{"formula": "AgHg", "sg": "P-3m1", "case": "face: (0 0 1)", "xc": "a learned potential, on slabs that it relaxed and DFT didn't", "mean surface energy of the equilibrium shape, from slabs that a learned potential relaxed and DFT didn't [J/m²]": 0.66, "share of the equilibrium shape on its main form of face, from slabs that a learned potential relaxed and DFT didn't [%]": 46, "flatness of the equilibrium shape, from slabs that a learned potential relaxed and DFT didn't": 1.27, "elongation of the equilibrium shape, from slabs that a learned potential relaxed and DFT didn't": 1, "sphericity of the equilibrium shape, from slabs that a learned potential relaxed and DFT didn't": 0.89, "share of the equilibrium shape on {001}, from slabs that a learned potential relaxed and DFT didn't [%]": 32}
{"formula": "PrP5", "sg": "P21/m", "xc": "a learned potential, on slabs that it relaxed and DFT didn't", "mean surface energy of the equilibrium shape, from slabs that a learned potential relaxed and DFT didn't [J/m²]": 0.96, "share of the equilibrium shape on its main form of face, from slabs that a learned potential relaxed and DFT didn't [%]": 23, "flatness of the equilibrium shape, from slabs that a learned potential relaxed and DFT didn't": 1.27, "elongation of the equilibrium shape, from slabs that a learned potential relaxed and DFT didn't": 1.07, "sphericity of the equilibrium shape, from slabs that a learned potential relaxed and DFT didn't": 0.94}